[r2SCAN+U+rVV10] Tl2CuHgBr6 (space group C2/m, no. 12): net magnetization = 0.00 μ_B/atom
[DFT (r2SCAN)] Nd3Ni2Sn7 (space group Cmmm, no. 65) (remark: 4f moments left out): net magnetization = 0.00 μ_B/atom
[DFT (r2SCAN)] Zr4Co3Ni (space group Im-3m, no. 229): net magnetization = 0.37 μ_B/atom
[DFT (r2SCAN)] Pd12Pt5Ag (space group C2/m): net magnetization = 0.37 μ_B/atom
[DFT-PBEsol] Dy2MgTiO6 (space group P2_1/c, no. 14) (remark: 4f moments left out): net magnetization = 0.00 μ_B/atom
[DFT (r2SCAN)] ScPt2Cu (space group P4/mmm): net magnetization = 0.00 μ_B/atom
[optB86b-vdW] BeRuNOF5 (space group P-1, no. 2): net magnetization = 0.00 μ_B/atom
[DFT (LDA)] Zr2Ir (space group I4/mcm, no. 140): net magnetization = 0.00 μ_B/atom
[rVV10] FeWS2Se2 (space group C2/m, no. 12), on the lattice of SnWS2Se2: net magnetization = 0.51 μ_B/atom
[hybrid DFT (HSE06)] MgSiTeO6 (space group P4_2nm, no. 102): net magnetization = 0.00 μ_B/atom
[DFT (r2SCAN)] Ti3Ir8Ga (space group P4/mmm, no. 123): net magnetization = 0.00 μ_B/atom
[DFT-PBEsol] PdFe2Te4 (space group C2/m, no. 12), spins up-down-up-down: net magnetization = 0.00 μ_B/atom
[rev-vdW-DF2] NaLa2BiSeS (space group P-3m1, no. 164): net magnetization = 0.00 μ_B/atom
[DFT-PBEsol] ZnNi5 (space group Cmmm, no. 65), +3% uniaxial strain along [100], other dimensions held: net magnetization = 0.34 μ_B/atom
[r2SCAN+rVV10] Ca3MgTe4 (space group Pm-3m): net magnetization = 0.00 μ_B/atom
[r2SCAN+rVV10] Ru2Ir3Co2 (space group C2/m), (100) surface, 13.0 Å film: net magnetization = 0.58 μ_B/atom